Computed values

monoclinic Ge2P3SbZn2 [C2]
functional: r²SCAN+rVV10
unit cell volume: 345.1 Å³
number of atoms in the cell: 16

orthorhombic intermetallic La2In5Ga [Amm2]
functional: r²SCAN
unit cell volume: 420.6 Å³
number of formula units Z: 2

orthorhombic mercury tin sulfide HgSnS [Pmn21]
functional: PBEsol
unit cell volume (Z = 2): 159.3 Å³
volume per atom: 26.56 Å³

In5AlN6 [R3]
functional: TPSS
unit cell volume (hexagonal axes, 36 atoms): 536.6 Å³

MgTiO3 [C2/c]
functional: SevenNet-0 (machine-learned potential)
unit cell volume (Z = 8): 476.2 Å³

cubic intermetallic InPd2Cu [Fm-3m]
functional: HSE06
unit cell volume (16 atoms): 247.1 Å³

orthorhombic molybdenum manganese boride Mo2MnB4 [Immm]
functional: r²SCAN
unit cell volume (Z = 2): 131.9 Å³

hexagonal cobalt silicide Co3Si [P63/mmc]
functional: PBEsol
unit cell volume: 82.35 Å³
number of formula units Z: 2
volume per atom: 10.29 Å³

tetragonal intermetallic Zr3Fe2Cu [P4/mmm]
functional: r²SCAN+rVV10
unit cell volume (6 atoms): 96.56 Å³

Na3Sc2(PO4)3 [R32]
functional: r²SCAN
unit cell volume (hexagonal axes): 801.6 Å³
number of atoms in the cell: 60
volume per atom: 13.36 Å³

cubic BaNbO6SrTi [F-43m]
functional: PBE
unit cell volume: 534.9 Å³
number of atoms in the cell: 40

tetragonal intermetallic BaAu2AgGa [I-4m2]
functional: r²SCAN
unit cell volume (10 atoms): 238.9 Å³
volume per atom: 23.89 Å³

VFe4Rh [F-43m]
functional: r²SCAN
unit cell volume (Z = 4): 304.1 Å³
volume per atom: 12.67 Å³

monoclinic CaNa6O16S4 [C2]
functional: r²SCAN+rVV10
unit cell volume (54 atoms): 685.8 Å³

rhombohedral sodium nitride NaN3 [R-3m]
functional: PBEsol
unit cell volume (hexagonal axes, Z = 3): 174.8 Å³

tetragonal barium calcium antimonide BaCa3Sb2 [P4/nmm]
functional: PBE
unit cell volume: 420.2 Å³
number of formula units Z: 2